First-principles data

r²SCAN gives MoWO6 in Amm2 a gap slope with pressure of -32.8 meV/GPa, a calculated gap slope with log volume of 4.02 eV, a calculated least direct gap slope with log volume of 4.59 eV and a hydrostatic bulk modulus of 123 GPa.
r²SCAN predicts that Ga2MoO6 in P42/mnm has a gap slope with pressure of 2.3 meV/GPa, a calculated gap slope with log volume of -0.51 eV, a calculated least direct gap slope with log volume of -0.51 eV and a hydrostatic bulk modulus of 218 GPa.
r²SCAN+rVV10 predicts that C5H4N2O5Pb in P21/c has a gap slope with pressure of -69.5 meV/GPa, a calculated gap slope with log volume of 1.43 eV, a calculated least direct gap slope with log volume of 1.54 eV and a hydrostatic bulk modulus of 20.5 GPa.
r²SCAN+rVV10 gives C10H24AlN3 in P-1 a gap slope with pressure of 207 meV/GPa, a calculated gap slope with log volume of -2.35 eV, a calculated least direct gap slope with log volume of -2.35 eV and a hydrostatic bulk modulus of 11.4 GPa.
r²SCAN predicts that NbBaF6 in C2/m has a gap slope with pressure of -6.1 meV/GPa, a calculated gap slope with log volume of 0.34 eV, a calculated least direct gap slope with log volume of 0.30 eV, a log moment slope with log volume of 0.02 and a hydrostatic bulk modulus of 56.2 GPa.
r²SCAN gives La2GeWO8 in I-4 a gap slope with pressure of 17.5 meV/GPa, a calculated gap slope with log volume of -2.29 eV, a calculated least direct gap slope with log volume of -3.46 eV and a hydrostatic bulk modulus of 131 GPa.
r²SCAN gives KNdS2O8 in P21/c (remark: 4f levels left out) a gap slope with pressure of 33.8 meV/GPa, a calculated gap slope with log volume of -1.42 eV, a calculated least direct gap slope with log volume of -1.52 eV and a hydrostatic bulk modulus of 42.1 GPa.
r²SCAN+U gives TiCr2FeO6 in P1 a gap slope with pressure of 0.9 meV/GPa, a calculated gap slope with log volume of -0.19 eV, a calculated least direct gap slope with log volume of -0.45 eV, a log moment slope with log volume of 0.23 and a hydrostatic bulk modulus of 212 GPa.